- ZnCNi3 [Pm-3m]: revPBE conventional cell volume 54.73 Å³, number of formula units Z 1
- Au$_{4}$MnO$_{4}$ [I$\bar{4}$2m]: GGA-PBE conventional cell volume 294.4 Å³, number of formula units Z 2, volume per atom 16.35 Å³
- C28H14O6 [P21/c]: r2SCAN+D3(BJ) conventional cell volume 929.9 Å³, number of formula units Z 2
- dipotassium ditungstate [P2$_{1}$/c]: LDA conventional cell volume (Z = 2) 302.0 Å³
- In2Al4N5As [Cm]: GGA-PBEsol conventional cell volume (Z = 2) 326.9 Å³
- Sr2Nb3O8 [C2/m]: GGA-PBEsol conventional cell volume 366.1 Å³, number of atoms in the cell 26
- TiPt$_{2}$NiSi$_{4}$ [Pm]: PET-OMat-S (machine-learned potential) conventional cell volume 117.9 Å³, number of formula units Z 1
- TaW [R$\bar{3}$m]: MACE-MPA-0 (machine-learned potential) conventional cell volume (hexagonal axes) 408.6 Å³, number of formula units Z 12, volume per atom 17.03 Å³
- ordered Si$_{0.5}$Sn$_{0.5}$ [Cm]: revPBE conventional cell volume (16 atoms) 359.0 Å³, volume per atom 22.44 Å³
- Sn3N2P2 [Pm]: GGA-PBE conventional cell volume 291.1 Å³, number of formula units Z 2
- MgNi2Si [P63/mmc]: GGA-PBEsol conventional cell volume (Z = 2) 104.6 Å³
- ZrTa2VSi2 [Cm]: MACE-MPA-0 (machine-learned potential) conventional cell volume (Z = 2) 196.0 Å³, volume per atom 16.34 Å³
- Ba$_{4}$As$_{2}$ClBr [P2/m]: r2SCAN+rVV10+SOC conventional cell volume 296.1 Å³, number of formula units Z 1, volume per atom 37.02 Å³
- Mn3V2PtC2 [Cm]: GGA-PBEsol conventional cell volume 163.9 Å³, number of atoms in the cell 16
- lead zirconate titanate 50/50 [I4mm]: GGA-PBEsol conventional cell volume 266.1 Å³, number of atoms in the cell 20
- La2SnS5 [Pbam]: GGA-PBE conventional cell volume 365.9 Å³, number of formula units Z 2
- AuCuO$_{2}$ [R$\bar{3}$m]: GGA-PBEsol conventional cell volume (hexagonal axes, Z = 3) 168.1 Å³, volume per atom 14.01 Å³
- K4Cu2PSb [Amm2]: HSE conventional cell volume 480.4 Å³, number of atoms in the cell 16
- TiSBr [Pmmn]: r2SCAN+rVV10 conventional cell volume (6 atoms) 130.5 Å³
- NaTaSe$_{2}$ [P$\bar{6}$m2]: LDA conventional cell volume (Z = 1) 77.40 Å³
- InGa$_{2}$As$_{2}$Sb [P3m1]: r²SCAN conventional cell volume (Z = 1) 160.7 Å³
- Pd$_{2}$SnP [Pnma]: r²SCAN conventional cell volume 284.3 Å³, number of atoms in the cell 16
- MnFe$_{2}$Co [I4/mmm]: r²SCAN conventional cell volume 93.92 Å³, number of formula units Z 2
- SnSiO4 [Pnc2]: optB86b-vdW conventional cell volume 119.3 Å³, number of formula units Z 2